compound	space group	theory	result
güggenite (Cu₂MgO₃)	-	GW (G0W0 from r2SCAN)	renormalisation factor Z at the valence-band maximum 0.68; Z_CBM 0.64
K₂Ni(NO₃)₄	Cc	r2SCAN+rVV10	modulus of rigidity (G) 9 GPa; Young's modulus E 25 GPa
titanium chromium gallium carbide (TiCrGaC)	P6₃mc	DFT-r2SCAN	Ti 3d partial density of states at the Fermi level per eV per Ti atom 0.51; Cr 3d partial density of states at the Fermi level per eV per Cr atom 0.66; Ga 4s partial density of states at the Fermi level per eV per Ga atom 0.010; Ga 4p partial density of states at the Fermi level per eV per Ga atom 0.11; C 2p partial density of states at the Fermi level per eV per C atom 0.053
cesium yttrium tin chloride (CsYSn₂Cl₈)	P1̄	r2SCAN+rVV10	number of electrons in occupied 5p states per Cs atom 6.0; DOS-weighted average of E − E_VBM over occupied Cs 5p states -6.80 eV; number of electrons in occupied 4d states per Y atom 1.6; number of electrons in occupied 5s states per Sn atom 1.9; DOS-weighted average of E − E_VBM over occupied Sn 5s states -4.24 eV; number of electrons in occupied 5p states per Sn atom 1.4